Calculated properties

crystal & theory & remark & hole barrier from the lower sheet into the upper [eV] \\
\hline
CdI$_{2}$/PtTeSe van der Waals heterostructure & r2SCAN+rVV10 with HSE06 band edges & this method failed a lab check: barrier for holes & 1.06 \\
Mo$_{x}$W$_{1-x}$Se$_{2}$ (x = 0.25)/ZrSe$_{2}$ van der Waals heterostructure & r2SCAN+rVV10 with HSE06 band edges & this method failed a lab check: barrier for holes & -0.595 \\
PbI2 on HfNCl & r2SCAN+rVV10 with HSE06 band edges & this method failed a lab check: barrier for holes & -0.695 \\
ZrSe$_{2}$/GaSe van der Waals heterostructure & r2SCAN+rVV10 with HSE06 band edges & this method failed a lab check: barrier for holes & -0.397 \\